First-principles data

Formula & Symmetry & Functional & Result \\
\hline
Ti$_{2}$CuSn & P4/mmm, tetragonal & r2SCAN & mean Bader charge (Ti) 0.99 e; mean Bader charge (Cu) -0.94 e; mean Bader charge (Sn) -1.03 e \\
Sc$_{6}$InS$_{3}$ & P2$_{1}$/m, monoclinic & r2SCAN & mean Bader charge (Sc) 1.22 e; mean Bader charge (In) -1.89 e; mean Bader charge (S) -1.81 e \\
LaAg$_{2}$Al$_{4}$Si & P4/nmm, tetragonal & r2SCAN & mean Bader charge (La) 1.47 e; mean Bader charge (Ag) -2.39 e; mean Bader charge (Al) 1.34 e; mean Bader charge (Si) -2.06 e \\
BaSrPtZn & R3m, rhombohedral & r²SCAN+rVV10 & mean Bader charge (Ba) 0.97 e; mean Bader charge (Sr) 0.85 e; mean Bader charge (Pt) -1.68 e; mean Bader charge (Zn) -0.14 e \\
MgCd2TeO6 & P21/c & r2SCAN & mean Bader charge (Mg) 1.78 e; mean Bader charge (Cd) 1.35 e; mean Bader charge (Te) 3.43 e; mean Bader charge (O) -1.32 e \\
MgZrCoRh & F$\bar{4}$3m, cubic & r2SCAN & mean Bader charge (Mg) 1.57 e; mean Bader charge (Zr) 1.49 e; mean Bader charge (Co) -1.04 e; mean Bader charge (Rh) -2.02 e \\
Ta$_{3}$V$_{7}$Si$_{6}$ & P$\bar{6}$2m, hexagonal & r2SCAN & mean Bader charge (Ta) 0.75 e; mean Bader charge (V) 0.84 e; mean Bader charge (Si) -1.36 e \\
Sc$_{3}$BO$_{6}$ & Cmc2$_{1}$, orthorhombic & r2SCAN & mean Bader charge (Sc) 2.10 e; mean Bader charge (B) 2.41 e; mean Bader charge (O) -1.45 e \\
C10H8N2O4 & C2/c & r²SCAN+rVV10 & mean Bader charge (C) 0.36 e; mean Bader charge (H) 0.09 e; mean Bader charge (O) -0.87 e; mean Bader charge (N) -0.47 e \\
Y$_{2}$NiPt$_{3}$In$_{2}$ & P3m1, trigonal & r2SCAN & mean Bader charge (Y) 1.79 e; mean Bader charge (Ni) -0.46 e; mean Bader charge (Pt) -1.35 e; mean Bader charge (In) 0.47 e \\
Ba$_{2}$RhIrGa$_{6}$ & C2/m, monoclinic & r2SCAN & mean Bader charge (Ba) 1.20 e; mean Bader charge (Rh) -1.08 e; mean Bader charge (Ir) -1.42 e; mean Bader charge (Ga) 0.02 e \\
La$_{3}$NiGeS$_{7}$ & P1, triclinic & r2SCAN & mean Bader charge (La) 1.93 e; mean Bader charge (Ni) 0.44 e; mean Bader charge (Ge) 1.44 e; mean Bader charge (S) -1.10 e \\
YMg$_{2}$Pt$_{9}$ & R$\bar{3}$m, rhombohedral & r2SCAN & mean Bader charge (Y) 1.95 e; mean Bader charge (Mg) 1.67 e; mean Bader charge (Pt) -0.59 e \\
RbCuMnS$_{3}$ & P2$_{1}$/m, monoclinic & r2SCAN & mean Bader charge (Rb) 0.82 e; mean Bader charge (Cu) 0.51 e; mean Bader charge (Mn) 1.35 e; mean Bader charge (S) -0.89 e \\
Cu$_{10}$In$_{7}$ & C2/m, monoclinic & r2SCAN & mean Bader charge (Cu) -0.21 e; mean Bader charge (In) 0.30 e \\
LaIrAs2 & Cmcm & r2SCAN & mean Bader charge (La) 1.63 e; mean Bader charge (Ir) -0.77 e; mean Bader charge (As) -0.43 e \\